Computed values

With HSE06, we obtain for KMnF4 (P21/c) a unit-cell volume of 353.0 Å³, a number of atoms in the cell of 24 and a volume per atom of 14.71 Å³. Calculations on Ge7Sn5 (C2, monoclinic) with PBEsol yield a cell volume V of 576.3 Å³ and a number of atoms in the cell of 24. With rSCAN, we obtain for BPd3Zr (Pm-3m, cubic) a cell volume of 75.36 Å³, a number of formula units Z of 1 and a volume per atom of 15.07 Å³. With r2SCAN+rVV10, we obtain for AsInTe3 (P2_1/m, monoclinic) a unit cell volume (10 atoms) of 301.8 Å³. With PET-OMAD-S (machine-learned potential), we obtain for GeHf2 (I4/mcm, tetragonal) a unit-cell volume of 226.1 Å³ and a number of atoms in the cell of 12. With PBE, we obtain for InLaLi2 (Fm-3m, cubic) a cell volume (Z = 4) of 362.2 Å³. Calculations on Fe3Al (Fm-3m) with LDA yield a unit cell volume (16 atoms) of 173.4 Å³ and a volume per atom of 10.84 Å³. With r2SCAN+U, we obtain for BaCo4InO7 (P1, triclinic) a unit cell volume of 341.4 Å³, a number of formula units Z of 2 and a volume per atom of 13.13 Å³. With PBEsol, we obtain for Fe3GaMg2 (R-3m, rhombohedral) a conventional cell volume (hexagonal axes, Z = 3) of 252.1 Å³. With PBEsol, we obtain for MgO4Y (Cm, monoclinic) a volume of the conventional unit cell of 140.4 Å³ and a number of atoms in the cell of 12. With r2SCAN, we obtain for GeAsTe (Pnna) a cell volume V (Z = 8) of 756.7 Å³. With r2SCAN+rVV10, we obtain for AgLaSb2 (P4/nmm, tetragonal) a cell volume V of 211.4 Å³, a number of atoms in the cell of 8 and a volume per atom of 26.42 Å³. With r2SCAN+U, we obtain for FeO8SbSn2 (Cmmm, orthorhombic) a unit cell volume of 278.6 Å³ and a number of formula units Z of 2. With PBEsol, we obtain for Nb3MoN3 (Immm) a cell volume (14 atoms) of 159.3 Å³ and a volume per atom of 11.38 Å³. Calculations on ZrCu2Ga (Fm-3m) with WC yield a volume of the unit cell of 232.7 Å³ and a number of formula units Z of 4. Calculations on Ge2S5SbSc (P3m1, trigonal) with rev-vdW-DF2 yield a unit-cell volume (Z = 1) of 192.2 Å³ and a volume per atom of 21.36 Å³. With LAK, we obtain for skutterudite CeOs4P12 a cell volume V (Z = 2) of 535.8 Å³. Calculations on CaLa2S4 (I-42d) with PBE yield a volume of the conventional unit cell (28 atoms) of 658.8 Å³ and a volume per atom of 23.53 Å³. With r2SCAN, we obtain for FePt (Pm-3m) (remark: not the ground state) a unit-cell volume (Z = 1) of 28.37 Å³ and a volume per atom of 14.18 Å³. With r2SCAN+rVV10, we obtain for Mg3SeTe2 (Cc, monoclinic) a unit cell volume (24 atoms) of 737.5 Å³ and a volume per atom of 30.73 Å³. Calculations on Au3MgSb4Sr2 (P-4m2, tetragonal) with r2SCAN+rVV10 yield a cell volume (10 atoms) of 259.9 Å³ and a volume per atom of 25.99 Å³. Calculations on TiCoSn (P-62m) with r2SCAN yield a unit cell volume of 141.3 Å³ and a number of atoms in the cell of 9. Calculations on CHf3N3Zr (Pm-3m, cubic) with r2SCAN yield a volume of the unit cell (Z = 1) of 95.36 Å³. With r2SCAN+U, we obtain for Ge2O6V (Pmn2_1, orthorhombic) a volume of the unit cell (Z = 2) of 170.5 Å³ and a volume per atom of 9.470 Å³. With N12, we obtain for AgMg4Pd (P4/mmm, tetragonal) a unit cell volume (Z = 1) of 109.6 Å³. With PBE, we obtain for B2OsPtSr (Fdd2, orthorhombic) a unit cell volume (40 atoms) of 633.2 Å³. Calculations on AlNb2Ta (P4/mmm, tetragonal) with r2SCAN yield a volume of the unit cell (4 atoms) of 69.68 Å³ and a volume per atom of 17.42 Å³. With PBE, we obtain for CdMg4S4Te (R3m, rhombohedral) a cell volume (hexagonal axes) of 769.9 Å³, a number of formula units Z of 3 and a volume per atom of 25.66 Å³. Calculations on Pd6PtZn2Tl (Cmmm) with r2SCAN yield a volume of the conventional unit cell of 306.8 Å³ and a number of atoms in the cell of 20. With PBE, we obtain for demicheleite-(I) (BiSI) (Pnma) (remark: it relaxed far from the starting structure) a cell volume V of 421.4 Å³, a number of formula units Z of 4 and a volume per atom of 35.12 Å³. With PBEsol, we obtain for CoRuZn6 (Pmm2, orthorhombic) a volume of the conventional unit cell of 102.7 Å³ and a number of atoms in the cell of 8. With r2SCAN, we obtain for Na2BiF5 (Amm2) a unit cell volume of 224.8 Å³ and a number of formula units Z of 2.